Computed values

Ga6P3As2Sb (P3m1, trigonal) was studied in DFT-PBE, where its conventional cell volume equals 278.8 Å³, its number of atoms in the cell equals 12 and its volume per atom equals 23.24 Å³.
Tl3GeF7 (P4/mbm, tetragonal) was studied in DFT (r2SCAN), where its unit cell volume (22 atoms) equals 375.3 Å³.
CdSn3TeSSe2 (Amm2, orthorhombic) was studied in DFT-PBEsol, where its unit cell volume (16 atoms) equals 422.0 Å³.
Within hybrid DFT (HSE06), MnPtCu2 (I4/mmm, tetragonal) is found to have a conventional cell volume of 109.9 Å³ and a number of atoms in the cell of 8.